| Formula | Symmetry | Case | Theory | Remark | Result |
|---|---|---|---|---|---|
| Zn2AgLiF8 | Cmmm, no. 65 | - | r²SCAN | - | energy above hull 54 meV/atom; cohesive energy 3.39 eV/atom; density 4.45 g/cm³ |
| WTi2C2Si | P3m1 | neutral H interstitial, 48-atom cell | GGA-PBEsol | - | density of states within about 0.4 eV of the Fermi level 0.393 states/eV per atom |
| CsZn4Bi3 | P4/mmm | - | PET-MAD-S 1.6 (machine-learned potential) | without LO-TO splitting | highest zone-center phonon frequency 155 cm-1 |
| Cu2MoTe4 | I-42m | holes | r2SCAN+SOC | The undoped crystal's own electrons and holes change the coefficient by 10 μV/K or more up to 10¹⁹ per cm³ at 600 K and up to 10²⁰ at 900 K, and the second set's often at heavier doping and lower temperature too. Those values hang on the gap, and on giving electrons and holes the same relaxation time. r2SCAN usually makes a gap too narrow. HSE06 gives these bands a gap of 0.71 eV | Seebeck coefficient at 900 K (doping 1e+18 per cm³) 148 μV/K; Seebeck coefficient at 900 K (doping 1e+19 per cm³) 202 μV/K; Seebeck coefficient at 900 K (doping 1e+20 per cm³) 253 μV/K; Seebeck coefficient at 900 K (doping 1e+21 per cm³) 115 μV/K |